When ReFe3B2 [P6/mmm, no. 191] is calculated with PBE, the density is 10.80 g/cm³, the energy above competing phases is 244 meV/atom, the cohesive energy is 5.90 eV/atom and the states at Fermi level is 0.70 per eV per atom.
When RbLiTeO3 [P6_3, no. 173] is calculated with PBE, the density is 3.62 g/cm³, the energy above competing phases is 75 meV/atom and the cohesive energy is 3.85 eV/atom.
When CsZn2Sb2 [I4/mmm] is calculated with r²SCAN+rVV10, the density is 5.68 g/cm³, the energy above competing phases is -16 meV/atom, the cohesive energy is 2.30 eV/atom and the states at Fermi level is 0.21 per eV per atom.
When KNiH3 [Pm-3m, no. 221] is calculated with r²SCAN+rVV10, the density is 3.48 g/cm³, the energy above competing phases is 130 meV/atom and the cohesive energy is 2.69 eV/atom.
When Li2MnBr4 [Cmmm, no. 65] is calculated with r²SCAN+U, the density is 3.85 g/cm³ and the energy above competing phases is 3 meV/atom.
When PbMo6S8 (lead molybdenum sulfide) [R-3, no. 148] is calculated with r²SCAN, the density is 5.99 g/cm³, the energy above competing phases is -14 meV/atom, the cohesive energy is 4.81 eV/atom and the states at Fermi level is 0.54 per eV per atom. In the lab, it shows a density of 6.18 g/cm³ (Chevrel).
We ran r²SCAN on PaUTiO6 [P-1, no. 2] and found that its density is 9.00 g/cm³, its energy above competing phases is 21 meV/atom and its cohesive energy is 7.35 eV/atom.
We ran r²SCAN on GdAgGe [P-62m] and found that its density is 8.86 g/cm³ and its cohesive energy is 4.26 eV/atom.
When ReZn [P6_3/mmc, no. 194] is calculated with r²SCAN, the density is 13.81 g/cm³, the cohesive energy is 4.41 eV/atom and the states at Fermi level is 0.35 per eV per atom.
We ran r²SCAN on MgIr2Pt2Zn3 [P4/mmm, no. 123] and found that its density is 14.67 g/cm³, its cohesive energy is 4.44 eV/atom and its states at Fermi level is 0.26 per eV per atom.
We ran r²SCAN on CaMgMnN2 [P-3m1, no. 164] and found that its density is 3.80 g/cm³, its energy above competing phases is 39 meV/atom and its cohesive energy is 4.17 eV/atom.
We ran r²SCAN on R-niobium pentoxide and found that its density is 4.50 g/cm³, its energy above competing phases is 8 meV/atom and its cohesive energy is 6.75 eV/atom. Measurements on Nb2O5 (phase not stated) find a density of 4.6 g/cm³ (given as specific gravity) and a cohesive energy of 6.85 eV per atom (atomization enthalpy at 298 K, from measured heats, thermochemical cycle).
We ran r²SCAN+D3 on LiCl·H2O [Cmcm, no. 63] and found that its density is 1.86 g/cm³ and its energy above competing phases is -22 meV/atom. As measured, LiCl(H2O) (tetragonal, P42/nmc) has a density of 1.78 g/cm³.
When Mn2SiO4 (manganese orthosilicate) [I-42d, no. 122] is calculated with r²SCAN+U, the density is 3.88 g/cm³. Experiment gives Mn2SiO4 (olivine, Pnma) a density of 4.1545 g/cm³ (298 K, X-ray diffraction).
When TlSrSe2 [R-3m, no. 166] (spin-restricted) is calculated with r²SCAN+rVV10, the density is 6.36 g/cm³, the cohesive energy is 3.65 eV/atom and the states at Fermi level is 1.122 per eV per atom.
When Na3MnThCl9 [P321, no. 150] is calculated with r²SCAN+U+rVV10, the density is 3.02 g/cm³ and the energy above competing phases is 29 meV/atom.
We ran PBE on Zr2Nb5Ga [P4/mmm, no. 123] and found that its density is 7.86 g/cm³, its energy above competing phases is 47 meV/atom, its cohesive energy is 6.37 eV/atom and its states at Fermi level is 1.22 per eV per atom.
When Ba2HgPdO4 [P4/mmm, no. 123] is calculated with r²SCAN, the density is 6.90 g/cm³ and the cohesive energy is 4.22 eV/atom.
We ran r²SCAN+D4 on Ge4TeSe3 [P3m1, no. 156] and found that its density is 5.41 g/cm³ and its energy above competing phases is 9 meV/atom.
We ran r²SCAN+rVV10 on BiSiTe3 [R-3, no. 148] and found that its density is 6.12 g/cm³, its energy above competing phases is -50 meV/atom and its cohesive energy is 3.20 eV/atom.
We ran PBE on BaVNiAs2 [P4/nmm, no. 129] and found that its density is 6.33 g/cm³, its energy above competing phases is 33 meV/atom, its cohesive energy is 4.26 eV/atom and its states at Fermi level is 0.78 per eV per atom.
When zirconium thallium carbide MAX phase is calculated with r²SCAN, the density is 8.93 g/cm³, the cohesive energy is 6.02 eV/atom and the states at Fermi level is 0.28 per eV per atom. When it is measured, the density is 9.17 g/cm³ (M2AX (211 MAX phase), theoretical density from lattice parameters).
We ran r²SCAN+rVV10 on LaTh2PS4 [Pnma, no. 62] and found that its density is 6.68 g/cm³ and its cohesive energy is 6.27 eV/atom.
When P2Cl4 (diphosphorus tetrachloride) [P-1, no. 2] is calculated with r²SCAN+D4, the density is 2.02 g/cm³ and the energy above competing phases is 44 meV/atom.